Computed values

According to DFT (r2SCAN), Ag2Ga3Al6 (No. 166) has an E_hull of 56 meV per atom, a crystal binding energy relative to isolated atoms of 3.21 eV per atom, a DOS at E_F of 0.36 per eV per atom, an unenhanced Sommerfeld coefficient γ of 9.2 mJ/(mol K²) and a calculated density of 5.38 g/cc.
According to DFT (r2SCAN), Ru3Sn7 (No. 229) has an E_hull of 0.0 meV per atom, a crystal binding energy relative to isolated atoms of 4.34 eV per atom, a DOS at E_F of 0.42 per eV per atom, an unenhanced Sommerfeld coefficient γ of 9.9 mJ/(mol K²), a calculated density of 9.08 g/cc and a ΔE_f with SOC of -0.162 eV per atom.